DFT results

With Meep, on r2SCAN with the gap of HSE06, we obtain for LiMg2NTe (space group P4/mmm) an efficiency of one zone of a flat lens at a wavelength of 633 nm of 72 %.
Calculations on NaPb2BiO6 (space group R3) with Meep, on r2SCAN with the gap of HSE06 yield an efficiency of one zone of a flat lens at a wavelength of 633 nm of 78.4 %.